## K2H7P3O9 [P-1], (001) surface, ending in KO2 over K
r²SCAN results
E$_{surf}$: 0.27 J/m^2

## Bi6TeO12 [R-3], (11-20) surface
r²SCAN results
E$_{surf}$: 0.27 J/m^2

## VMoH$_4$ (201) [P4/mmm]
r²SCAN results
E$_{surf}$: 1.46 J/m^2

## Mg3Ni [P42/mnm], (001) surface, no spin
r²SCAN results
E$_{surf}$: 1.00 J/m^2

## ScPt$_2$B (11-20) [P6$_2$22]
r²SCAN results
E$_{surf}$: 1.85 J/m^2

## La4Zn3O4TeSe2S2 [I-4m2], (001) surface, another cut
r²SCAN results
remark: may be polar
E$_{surf}$: 1.72 J/m^2

## Sr2SiS4 [P21], (101) surface
r2SCAN+rVV10 results
E$_{surf}$: 0.55 J/m^2

## CaAl$_2$O$_4$ (001) [P2$_1$/m], outermost layer Ca, subsurface 2 O
r²SCAN results
E$_{surf}$: 1.29 J/m^2